Simulation summary

Sn3Ga3In in No. 148 was studied in HSE06, where its computed band gap E_g equals 0.00 eV.
Within PBEsol+U, on the crystal relaxed again in that, ilmenite nickel(II) titanate (remark: the highest polar mode's) is found to have a long-wavelength transverse optical (TO) phonon frequency of 678 1/cm.